Simulation summary

r2SCAN+rVV10 gives ML Bi2Te3 on an Ag(110) electrode a unrelaxed work of separation of 0.848 J/m², a spacing of 2.37 Å and a work function of the contact of 4.176 eV.
r2SCAN+rVV10 predicts that ML h-BN on a Ni(111) electrode has a unrelaxed work of separation of 1.175 J/m², a spacing of 2.082 Å, a work function of the contact of 4.898 eV and a change of vacuum level on adding the sheet of -1.610 eV.
r2SCAN+rVV10 gives monolayer MoSSe (S side down) on In(101) a unrelaxed work of separation of 0.516 J/m², a spacing of 3.01 Å and a work function of the contact of 3.88 eV.
r2SCAN+rVV10 gives ML ZrNCl on a Ga(010) electrode a unrelaxed work of separation of 0.200 J/m², a spacing of 3.705 Å and a work function of the contact of 4.827 eV.
r2SCAN+rVV10 gives ML WSe2 on a Ga(010) electrode a unrelaxed work of separation of 0.418 J/m², a spacing of 3.00 Å and a work function of the contact of 4.72 eV.
r2SCAN+rVV10 predicts that ML MoSSe (S side down) on a ZrSiSe electrode has a unrelaxed work of separation of 0.297 J/m², a spacing of 3.339 Å, a work function of the contact of 4.918 eV and a change of vacuum level on adding the sheet of -0.601 eV.
r2SCAN+rVV10 predicts that ML ZrSe2 on a Bi(0001) electrode has a unrelaxed work of separation of 0.329 J/m², a spacing of 3.116 Å, a work function of the contact of 4.221 eV and a change of vacuum level on adding the sheet of 0.876 eV.
r2SCAN+rVV10 predicts that ML GeSe on a Co(10-10) electrode (remark: the sheet didn't stay whole) has a unrelaxed work of separation of 3.066 J/m², a work function of the contact of 4.827 eV and a change of vacuum level on adding the sheet of -0.214 eV.